| Formula | Space group | Method | Result |
|---|---|---|---|
| Pd₄B | R3̄m, No. 166 | PET-OMAD-S (machine-learned potential) | volume of the conventional unit cell (hexagonal axes, 30 atoms) 403.8 Å³ |
| BaRh₃Ge₂ | P6/mmm, No. 191 | PET-OMAD-S (machine-learned potential) | cell volume V (6 atoms) 107.3 Å³ |
| RbCuZrS3 | Cmcm | BEEF-vdW | unit cell volume (Z = 4) 563.5 Å³ |
| TaFeGe | Pnma, No. 62 | DFT (r2SCAN) | volume of the conventional unit cell 174.2 Å³; number of formula units Z 4 |